DFT results

At the PBEsol, harmonic level, MnPt3O6 in Cmmm shows an edge ratio ν_high/ν_low of the lowest-frequency vibrational band gap calculated with PBEsol (1 if no gap opens) of 1, a ZPE (PBEsol) of 69.2 meV atom⁻¹, a vibrational entropy at 298 K (PBEsol) of 191 J/(mol K) and a constant-volume heat capacity at 298 K (PBEsol, harmonic approximation) of 186 J/(mol K).
According to PBEsol, harmonic, O4ThTi in I41/a has an edge ratio ν_high/ν_low of the lowest-frequency vibrational band gap calculated with PBEsol (1 if no gap opens) of 1.03, a ZPE (PBEsol) of 63.3 meV atom⁻¹ and a vibrational entropy at 298 K (PBEsol) of 126.0 J/(mol K).
According to PBEsol, harmonic, LaLuO3 in Pnma has an edge ratio ν_high/ν_low of the lowest-frequency vibrational band gap calculated with PBEsol (1 if no gap opens) of 1.09, a ZPE (PBEsol) of 50.3 meV atom⁻¹ and a vibrational entropy at 298 K (PBEsol) of 129.0 J/(mol K).
According to PBEsol, harmonic, Na4BaO3 in I-4m2 has an edge ratio ν_high/ν_low of the lowest-frequency vibrational band gap calculated with PBEsol (1 if no gap opens) of 1, a ZPE (PBEsol) of 41.1 meV atom⁻¹, a vibrational entropy at 298 K (PBEsol) of 225.6 J/(mol K) and a constant-volume heat capacity at 298 K (PBEsol, harmonic approximation) of 179.2 J/(mol K).
According to PBEsol, harmonic, NaCl-type NPa has an edge ratio ν_high/ν_low of the lowest-frequency vibrational band gap calculated with PBEsol (1 if no gap opens) of 1.94, a ZPE (PBEsol) of 50.4 meV atom⁻¹, a vibrational entropy at 298 K (PBEsol) of 49.8 J/(mol K) and a constant-volume heat capacity at 298 K (PBEsol, harmonic approximation) of 42.2 J/(mol K).
At the PBEsol, harmonic level, BMo3Sn2Ti3 in P-62m (element: Sn) shows an edge ratio ν_high/ν_low of the lowest-frequency vibrational band gap calculated with PBEsol (1 if no gap opens) of 1.85, a ZPE (PBEsol) of 43.2 meV atom⁻¹, a vibrational entropy at 298 K (PBEsol) of 241.2 J/(mol K), an average Sn vibrational frequency (PBEsol) of 144 1/cm, an average force constant of the Sn atoms from DFT-PBEsol of 165 N/m and a 1D u_rms (Sn, 0 K, PBEsol) of 0.0335 Å.
At the PBEsol, harmonic level, Li3NbO4 in P63mc shows an edge ratio ν_high/ν_low of the lowest-frequency vibrational band gap calculated with PBEsol (1 if no gap opens) of 1.13, a ZPE (PBEsol) of 73.9 meV atom⁻¹ and a vibrational entropy at 298 K (PBEsol) of 133.6 J/(mol K).
According to PBEsol, harmonic, B4MoTi in Immm has an edge ratio ν_high/ν_low of the lowest-frequency vibrational band gap calculated with PBEsol (1 if no gap opens) of 1.31, a ZPE (PBEsol) of 95.0 meV atom⁻¹ and a vibrational entropy at 298 K (PBEsol) of 70.2 J/(mol K).
According to PBEsol, harmonic, B2 NiGa in Pm-3m has an edge ratio ν_high/ν_low of the lowest-frequency vibrational band gap calculated with PBEsol (1 if no gap opens) of 1, a ZPE (PBEsol) of 29.0 meV atom⁻¹ and a vibrational entropy at 298 K (PBEsol) of 69.6 J/(mol K).
According to PBEsol, harmonic, As4Ca3Y5 in R-3m (element: Ca) has an edge ratio ν_high/ν_low of the lowest-frequency vibrational band gap calculated with PBEsol (1 if no gap opens) of 1, a ZPE (PBEsol) of 26.2 meV atom⁻¹, a vibrational entropy at 298 K (PBEsol) of 443 J/(mol K), an average Ca vibrational frequency (PBEsol) of 106 1/cm and an average force constant of the Ca atoms from DFT-PBEsol of 28 N/m.
At the PBEsol, harmonic level, LiAlO2 in I41/amd shows an edge ratio ν_high/ν_low of the lowest-frequency vibrational band gap calculated with PBEsol (1 if no gap opens) of 1, a ZPE (PBEsol) of 84.8 meV atom⁻¹ and a vibrational entropy at 298 K (PBEsol) of 47.6 J/(mol K). As measured, LiAlO2 (phase not stated) has a standard entropy of 53.3 J/(mol K) (298 K).
At the PBEsol, harmonic level, BiLa4Si2 in I-42d shows an edge ratio ν_high/ν_low of the lowest-frequency vibrational band gap calculated with PBEsol (1 if no gap opens) of 1.16, a ZPE (PBEsol) of 22.1 meV atom⁻¹ and a vibrational entropy at 298 K (PBEsol) of 298.9 J/(mol K).
At the PBEsol, harmonic level, BGe3Nb2Zr3 in P63/mcm shows an edge ratio ν_high/ν_low of the lowest-frequency vibrational band gap calculated with PBEsol (1 if no gap opens) of 1.65, a ZPE (PBEsol) of 42.2 meV atom⁻¹ and a vibrational entropy at 298 K (PBEsol) of 241.2 J/(mol K).
According to PBEsol, harmonic, O13P2Si4 in P-1 has an edge ratio ν_high/ν_low of the lowest-frequency vibrational band gap calculated with PBEsol (1 if no gap opens) of 1.15, a ZPE (PBEsol) of 102.8 meV atom⁻¹ and a vibrational entropy at 298 K (PBEsol) of 262 J/(mol K).
According to PBEsol, harmonic, Ra2Pt in Fm-3m has an edge ratio ν_high/ν_low of the lowest-frequency vibrational band gap calculated with PBEsol (1 if no gap opens) of 1, a ZPE (PBEsol) of 10.6 meV atom⁻¹ and a vibrational entropy at 298 K (PBEsol) of 178.2 J/(mol K).
At the PBEsol, harmonic level, InPt in P6/mmm shows an edge ratio ν_high/ν_low of the lowest-frequency vibrational band gap calculated with PBEsol (1 if no gap opens) of 1, a ZPE (PBEsol) of 21.2 meV atom⁻¹, a vibrational entropy at 298 K (PBEsol) of 85.4 J/(mol K) and a constant-volume heat capacity at 298 K (PBEsol, harmonic approximation) of 48.4 J/(mol K).